First-principles data

[r²SCAN+rVV10] C4H8CuN2O4 (P21/c): electric field gradient V_zz at Cu = -7.83 ×10²¹ V/m², EFG asymmetry parameter η at the Cu site = 0.61, magnitude of C_Q(Cu) = 41.6 MHz, highest-frequency Cu NQR line = 22.1 MHz
[r2SCAN] Ni8In2As (P4/mmm): electric field gradient V_zz at In = -1.06 ×10²¹ V/m², EFG asymmetry parameter η at the In site = 0.00, magnitude of C_Q(In) = 19.7 MHz, highest-frequency In NQR line = 3.28 MHz, electric field gradient V_zz at As = 3.50 ×10²¹ V/m², EFG asymmetry parameter η at the As site = 0.00
[r2SCAN] Cs2Li2ZnF6 (R-3m): electric field gradient V_zz at F = 5.43 ×10²¹ V/m², EFG asymmetry parameter η at the F site = 0.24
[r2SCAN] Sc2AlGe (P21/m): electric field gradient V_zz at Al = -1.91 ×10²¹ V/m², EFG asymmetry parameter η at the Al site = 0.93, magnitude of C_Q(Al) = 6.77 MHz, highest-frequency Al NQR line = 1.81 MHz, electric field gradient V_zz at Ge = 1.91 ×10²¹ V/m², EFG asymmetry parameter η at the Ge site = 0.14
[r²SCAN+rVV10] Rb2Na3CuAs2 (P63/mmc): electric field gradient V_zz at Rb = -0.76 ×10²¹ V/m², EFG asymmetry parameter η at the Rb site = 0.00, magnitude of C_Q(Rb) = 2.44 MHz, highest-frequency Rb NQR line = 1.22 MHz, electric field gradient V_zz at Cu = -8.73 ×10²¹ V/m², EFG asymmetry parameter η at the Cu site = 0.00
[r2SCAN] Y4NiAl12 (Im-3m): electric field gradient V_zz at Y = 4.11 ×10²¹ V/m², EFG asymmetry parameter η at the Y site = 0.00, electric field gradient V_zz at Ni = 0.00 ×10²¹ V/m²
[r2SCAN] SrYPt2Zn2 (P-3m1): electric field gradient V_zz at Zn = 9.09 ×10²¹ V/m², EFG asymmetry parameter η at the Zn site = 0.00, magnitude of C_Q(Zn) = 26.8 MHz, highest-frequency Zn NQR line = 8.05 MHz
[r2SCAN] SrBiO3 (R-3): electric field gradient V_zz at O = 9.62 ×10²¹ V/m², EFG asymmetry parameter η at the O site = 0.27, magnitude of C_Q(O) = 5.96 MHz, highest-frequency O NQR line = 1.76 MHz
[r²SCAN+U] RbCu2SnF8 (P-1): electric field gradient V_zz at Rb = 7.12 ×10²¹ V/m², EFG asymmetry parameter η at the Rb site = 0.93, magnitude of C_Q(Rb) = 23.0 MHz, highest-frequency Rb NQR line = 13.0 MHz, electric field gradient V_zz at Cu = -6.87 ×10²¹ V/m², EFG asymmetry parameter η at the Cu site = 0.92
[r²SCAN+rVV10] C10H11NO3S (P-1): electric field gradient V_zz at N = 5.78 ×10²¹ V/m², EFG asymmetry parameter η at the N site = 0.67, magnitude of C_Q(N) = 2.86 MHz, highest-frequency N NQR line = 2.62 MHz, electric field gradient V_zz at S = 3.12 ×10²¹ V/m², EFG asymmetry parameter η at the S site = 0.17
[r²SCAN+rVV10] C2H4N3O4PZn (Pca21): electric field gradient V_zz at Zn = -3.09 ×10²¹ V/m², EFG asymmetry parameter η at the Zn site = 0.53, magnitude of C_Q(Zn) = 9.12 MHz, highest-frequency Zn NQR line = 2.61 MHz, electric field gradient V_zz at P = 2.40 ×10²¹ V/m², EFG asymmetry parameter η at the P site = 0.76
[r2SCAN] Rb2TlGa3F12 (R-3m): electric field gradient V_zz at Rb = -3.26 ×10²¹ V/m², EFG asymmetry parameter η at the Rb site = 0.00, magnitude of C_Q(Rb) = 10.5 MHz, highest-frequency Rb NQR line = 5.26 MHz, electric field gradient V_zz at Tl = 5.56 ×10²¹ V/m², EFG asymmetry parameter η at the Tl site = 0.00
[r2SCAN] Ca2Cu4Ga3 (Cmce): electric field gradient V_zz at Ca = 1.17 ×10²¹ V/m², EFG asymmetry parameter η at the Ca site = 0.57, magnitude of C_Q(Ca) = 1.16 MHz, highest-frequency Ca NQR line = 0.239 MHz
[r2SCAN] SrHfF6 (P21/c): electric field gradient V_zz at Sr = 8.55 ×10²¹ V/m², EFG asymmetry parameter η at the Sr site = 0.36, magnitude of C_Q(Sr) = 63.1 MHz, highest-frequency Sr NQR line = 10.4 MHz, electric field gradient V_zz at Hf = 17.4 ×10²¹ V/m², EFG asymmetry parameter η at the Hf site = 0.48
[r²SCAN+rVV10] Ba5Cd2Sb4O2 (C2/m): electric field gradient V_zz at Cd = -3.65 ×10²¹ V/m², EFG asymmetry parameter η at the Cd site = 0.15, electric field gradient V_zz at O = 1.77 ×10²¹ V/m², EFG asymmetry parameter η at the O site = 0.14, magnitude of C_Q(O) = 1.09 MHz, highest-frequency O NQR line = 0.327 MHz
[r2SCAN] CaCuGa (Imm2): electric field gradient V_zz at Cu = 3.68 ×10²¹ V/m², EFG asymmetry parameter η at the Cu site = 0.46, magnitude of C_Q(Cu) = 19.6 MHz, highest-frequency Cu NQR line = 10.1 MHz, electric field gradient V_zz at Ga = 1.62 ×10²¹ V/m², EFG asymmetry parameter η at the Ga site = 0.96